Task: estimate the r2SCAN result for rhombohedral ThPaO4 (R-3m).
Answer: magnitude of the Pa spin magnetic moment with spin-orbit coupling 0.61 μ_B and net μ_spin (SOC) 0.89 μB per formula unit

Q: What does r2SCAN give for monoclinic ZnGa8Al2 (C2/m)?
A: The Al 3p electron count per atom (filled states) is 1.8 and the mean energy of the filled aluminum 3p states measured from the Fermi level is -5.04 eV.

Q: What does optB86b-vdW give for Ge5Si3 (P-43m)?
A: The enthalpy of formation is 0.03 eV/atom.

Task: estimate the r2SCAN+rVV10 with HSE06 band edges result for the rhombohedral Ba2NF (0001)/zircon-type ZrSiO4 (100) interface.
Answer: band offset VBM(film) − VBM(substrate) 4.65 eV and band offset CBM(film) − CBM(substrate) 0.00 eV

Task: estimate the r2SCAN result for hexagonal AuAlS2 (P6_3/mmc).
Answer: one-dimensional rms displacement of Au atoms at 298 K 0.123 Å, one-dimensional rms displacement of Al atoms at 298 K 0.087 Å and one-dimensional rms displacement of S atoms at 298 K 0.081 Å

Task: estimate the r2SCAN result for tetragonal Nb3Co4Cu (I4/mmm).
Answer: calculated density 9.241 g cm⁻³, average nearest-neighbor distance ⟨dNN⟩ 2.552 Å, length of lattice vector a 3.880 Å, length of lattice vector c 13.80 Å and average of the 14 shortest interatomic distances from the Co site 2.761 Å

Q: What does PBEsol give for a (0 1 0) slab of orthorhombic Nb5Ge (Cmmm) (d_slab = 6.8 Å)?
A: The electron work function is 5.01 eV.

Task: estimate the r2SCAN+U+rVV10 result for K2AgMnBr5 (Cmc21).
Answer: E_hull 25 meV/atom and calculated density 4.08 g cm⁻³

Task: estimate the r2SCAN result for tetragonal Mg2Pd5GaSi2 (P4/mbm).
Answer: electric field gradient Vzz at Mg -0.87 ×10²¹ V/m², EFG asymmetry parameter η at the Mg site 0.94, Mg quadrupolar coupling magnitude 4.19 MHz, highest ν_NQR(Mg) 1.12 MHz, electric field gradient Vzz at Ga -0.95 ×10²¹ V/m² and EFG asymmetry parameter η at the Ga site 0.00

Task: estimate the r2SCAN+U result for SrEuVO2Br2 (I4mm).
Answer: net magnetization 1.00 Bohr magnetons per atom

Q: What does r2SCAN give for orthorhombic potassium beryllium phosphate (Pna2_1)?
A: The calculated density is 2.72 g cm⁻³, the formation energy with respect to competing phases is -85 meV/atom and the crystal binding energy relative to isolated atoms is 5.47 eV/atom.

Q: What does r2SCAN give for tetragonal TiTaRh2 (P4/mmm)?
A: The Ta quadrupolar coupling magnitude is 341 MHz, the highest ν_NQR(Ta) is 73.0 MHz, the electric field gradient Vzz at Rh is -2.36 ×10²¹ V/m² and the EFG asymmetry parameter η at the Rh site is 0.00.